First-principles data

r2SCAN gives Rb2NaIrCl6 in P-3m1 a formation energy from the elements of -1.6 eV/atom. evGW0 from r2SCAN gives double perovskite Ba2ScNbO6 an evGW0 direct band gap of 4.91 eV. r2SCAN+rVV10 gives CaPaBr6 in C2/m a Pa–Br nearest-neighbor distance of 2.79 Å and a Ca–Br nearest-neighbor distance of 2.88 Å. r2SCAN+rVV10 predicts that a neutral Ba vacancy in BaTaSe3 in P63/mmc (Ba-rich) has a formation energy of the unrelaxed defect of 4.47 eV and a variation of the total magnetic moment of 0.0 Bohr magnetons. r2SCAN+rVV10 predicts that PdThTe2 in P3m1 has an in-plane (ab) hole effective mass of 1.5 m₀ and a m_h* (∥ c) of 0.50 m₀. r2SCAN gives Sr2PbS3 in P-3m1 a min. optical phonon freq. at Γ (imag. as negative) of 43.35 cm⁻¹ and a lattice thermal conductivity perpendicular to the c axis at 300 K of 1.993 W/m-K. r2SCAN gives V2CoNiIr2Al2 in P-4m2 a worst-axis ρ_0λ of 22.8 ×10⁻¹⁶ Ω m² and a current spin polarisation P of 32 %. r2SCAN gives Co2IrSi in F-43m an unscreened intraband plasma energy of 5.23 eV, a lowest bulk plasmon energy of 20.99 eV, a solar energy absorption of an opaque layer of 48 %, a light transmittance τ_v of a 10 nm layer of 19 % and an interband ε_2 averaged over 800–2500 nm of 13.